Computed values

- ScFeCo2 (space group #225): DFT (PBEsol) phonon-limited resistivity along the most conductive direction at room temperature 11.97 micro-ohm cm, average current spin polarisation with electron–phonon scattering alone 57 %, absolute value of the average spin polarisation of the phonon-limited current 57 %, largest phonon-limited transport spin polarisation along any direction 57 %
- Nb2PdAl3 (space group P63/mmc): DFT (PBEsol) phonon-limited resistivity along the most conductive direction at room temperature 8.00 micro-ohm cm, ρ_max/ρ_min over crystal directions 4.35, resistivity due to phonon scattering at 77 K, calculated with Ziman's formula 1.99 micro-ohm cm, phonon-limited TCR at room temperature 0.384 % per K, Drude scattering time τ at room temperature 35.2 fs, unscreened plasma energy ħω_p calculated with the PBEsol functional 2.91 eV
- Mn2Fe3Al3 (space group #12): DFT (PBEsol) phonon-limited resistivity along the most conductive direction at room temperature 47.06 micro-ohm cm, average current spin polarisation with electron–phonon scattering alone 31 %, absolute value of the average spin polarisation of the phonon-limited current 31 %, largest phonon-limited transport spin polarisation along any direction 51 %